r2SCAN run on Ba₂Ni₉B₆ [R3̄m, rhombohedral] finished: volume of the conventional unit cell (hexagonal axes, 51 atoms) = 621.2 Å³
PBEsol run on TiSnPt₂S₈ [C2/m, monoclinic] finished: volume of the conventional unit cell (Z = 2) = 489.3 Å³, volume per atom = 20.39 Å³
PBE run on Pd [Fm-3m] finished: volume of the conventional unit cell = 60.94 Å³, number of atoms in the cell = 4
r2SCAN+rVV10 run on AuAs2Te2 [R-3m] finished: volume of the conventional unit cell (hexagonal axes, Z = 3) = 352.5 Å³
r2SCAN run on Pd₁₂PbBi₃ [Pmm2, orthorhombic] finished: volume of the conventional unit cell (16 atoms) = 274.2 Å³
r2SCAN run on Zr₂MnAl₃ [P6₃/mmc, hexagonal] finished: volume of the conventional unit cell = 210.1 Å³, number of atoms in the cell = 12
r2SCAN run on AlTaO4 [P-421m] finished: volume of the conventional unit cell (Z = 4) = 247.2 Å³, volume per atom = 10.30 Å³
PBEsol run on cubic barium metatitanate finished: volume of the conventional unit cell (5 atoms) = 62.56 Å³
PBE run on Cu2Te [Cmcm] finished: volume of the conventional unit cell = 255.4 Å³, number of formula units Z = 4
r2SCANh run on Ba₅Ta₄O₁₅ [P3̄m1, trigonal] finished: volume of the conventional unit cell = 343.2 Å³, number of atoms in the cell = 24, volume per atom = 14.30 Å³
PET-OMat-S (machine-learned potential) run on gamma-tungstia (remark: doubtful) finished: volume of the conventional unit cell = 459.3 Å³, number of formula units Z = 8, volume per atom = 14.35 Å³
r2SCAN+D3(BJ)-ATM run on PTaO4 [Cmcm] finished: volume of the conventional unit cell (Z = 4) = 260.8 Å³